crystal, space group, method, remark, bulk elastic modulus [GPa]
RbNa2OCl, P4/mbm, MACE-MPA-0+D3(BJ) (machine-learned potential), doubtful, 37
SrZnGe, P63/mmc, r2SCAN, -, 52
Ba7In2Se6F8, C2/m, r2SCAN, -, 42
ordered CaAs0.5P0.5, P3m1, r2SCAN+rVV10, -, 53
Ca7O6S, R-3, r2SCAN, -, 101
LiTi2O4, C2/m, r2SCAN+U, -, 151
X1-Nd2SiO5, -, r2SCAN, -, 114
Ba2MnInS5, Cmc21, r2SCAN+rVV10, -, 46